* Ca₃Cd₃PdO₈ in R-3m: r²SCAN mean atoms-in-molecules (AIM) basin volume for Ca 11.5 Å^3, mean atoms-in-molecules (AIM) basin volume for Cd 15.1 Å^3, mean atoms-in-molecules (AIM) basin volume for Pd 11.1 Å^3, mean atoms-in-molecules (AIM) basin volume for O 14.1 Å^3